Computed values

1. NiCu₈Ge₃ in #173: r²SCAN unit cell volume 307.2 Å³, number of formula units Z 2, volume per atom 12.80 Å³
2. Hf₄FeNiAs₂ in #6: GGA-PBEsol conventional cell volume (8 atoms) 134.1 Å³
3. Zr₂Rh₂Sn in #127: r²SCAN volume of the unit cell (10 atoms) 186.5 Å³, volume per atom 18.65 Å³
4. YAuOTe in P3m1: GGA-PBE unit-cell volume (Z = 1) 93.79 Å³
5. CoAuNi2Si4 in Pm: GGA-PBEsol unit cell volume (Z = 1) 102.4 Å³
6. C₁₂H₁₀CrO₃S in #4: r2SCAN+rVV10 unit cell volume 564.8 Å³, number of formula units Z 2
7. CdCl2-type CoCl2 in R-3m: r2SCAN+rVV10 conventional cell volume (hexagonal axes, 9 atoms) 184.7 Å³
8. P₄SO₇ in #2: rev-vdW-DF2 cell volume (Z = 2) 362.2 Å³
9. CoAg in #51: MACE-MPA-0 (machine-learned potential) cell volume V (4 atoms) 58.35 Å³
10. AlInO2 in I4mm: GGA-PBEsol volume of the unit cell 120.0 Å³, number of atoms in the cell 8
11. Sr₂ZrTiO₆ in #225: rigid-ion Morse (force field) unit cell volume 525.8 Å³, number of atoms in the cell 40
12. Y2Ni2In in Cmmm: GGA-PBEsol cell volume 197.1 Å³, number of formula units Z 2
13. LiNbO3-type manganese metastannate: PET-OMat-S (machine-learned potential) cell volume V (hexagonal axes) 369.3 Å³, number of formula units Z 6, volume per atom 12.31 Å³
14. GaTe₄(NH₂) in #1: HSE06+D3 unit cell volume 354.4 Å³, number of formula units Z 2
15. GaAl₆As₆P in #160: GFN1-xTB (tight binding) unit cell volume (hexagonal axes, Z = 3) 918.8 Å³
16. AsP in #11: r2SCAN+rVV10 unit cell volume (Z = 2) 94.12 Å³